Simulation summary

PBEsol gives anatase-type SnO2 (I41/amd) a cell volume V of 165.1 Å³ and a number of formula units Z of 4. r2SCAN gives double perovskite Ba2ScTaO6 (Fm-3m) a cell volume V (Z = 4) of 558.8 Å³. PBEsol gives Hf3Cu4SiGe (P-6) a cell volume V of 134.3 Å³ and a number of formula units Z of 1. PBE gives Ti2V2Si3Ge (Fmm2) a cell volume V of 462.7 Å³ and a number of atoms in the cell of 32. r2SCAN predicts that Pd8SiS (P-4) has a cell volume V of 148.6 Å³ and a number of atoms in the cell of 10. r2SCAN predicts that BaMg2 (Fd-3m) has a cell volume V (24 atoms) of 822.7 Å³. B3LYP gives Sc5Si3 (P63/mcm) a cell volume V of 319.4 Å³ and a number of atoms in the cell of 16. PET-OMat-S (machine-learned potential) predicts that Hf3GeO8 (P-4m2) has a cell volume V of 133.5 Å³ and a number of atoms in the cell of 12.